Simulation summary

| Crystal | Space group | Theory | Conduction-band density of states effective mass [m_0] | Electron effective mass in the lightest direction [m_0] | Effective electron mass mn* in the direction of largest mass [m_0] | Vertical energy gap from the conduction band edge to the next band up [eV] | Density of states effective mass of holes mdh [m_0] | Hole effective mass in the lightest direction [m_0] |
|---|---|---|---|---|---|---|---|---|
| gurimite (Ba3O8V2) | - | r²SCAN | 5.15 | 2.18 | 2.92 | 0.36 | 5.61 | 2.21 |
| BeGa2O4 | P-3m1 | r²SCAN | 0.36 | 0.32 | 0.48 | 3.20 | 1.24 | 1.14 |